DFT results

* Er<sub>3</sub>Al<sub>2</sub> [P4<sub>2</sub>/mnm]: r2SCAN mean atomic volume 24.8 Å3/atom
* Tb2CrTaO7 [P4122]: r2SCAN+U mean atomic volume 12.1 Å3/atom
* MgFe2O4 [Imma]: vdW-DF3-opt2 m<sub>spin</sub>(Fe) 3.34 μ_B [measured: MgFe2O4 (spinel, Fd-3m): ordered moment = 3.89 μB (for Fe, Fe3+ on tetrahedral A site, 14 mol% Mg on A sites, neutron diffraction)]
* ordered Nb<sub>0.25</sub>Ta<sub>0.75</sub> [P4<sub>2</sub>/mmc], lattice parameters set to NbW<sub>3</sub> values: r2SCAN average nearest-neighbor distance 2.617 Å, Ta-site bond distance averaged over the first neighbor shell 2.929 Å
* ordered CaGe<sub>0.5</sub>Si<sub>0.5</sub> [Amm2]: r2SCAN shortest Ge–Si bond length 2.51 Å, shortest Ca–Si bond length 3.09 Å, shortest Ca–Ge bond length 3.10 Å
* Ni<sub>2</sub>In [Fd-3m]: HISS lowest q = 0 optical phonon frequency ν<sub>opt</sub> (minus sign if imaginary) 72.04 cm⁻¹
* Ca2CoTeO6 [P21/c], (010) surface, 8.4 Å film: rMS-RPBEl surface ionization potential 4.95 eV
* K<sub>2</sub>SnP<sub>2</sub>O<sub>7</sub> [P2<sub>1</sub>/c]: r2SCAN shifted to the HSE06 gap refractive index n along [010] at λ = 589 nm 1.67, refractive index (589 nm, nearly ⊥ ab plane) 1.69, refractive index at 589 nm for light polarized at 5° to a 1.70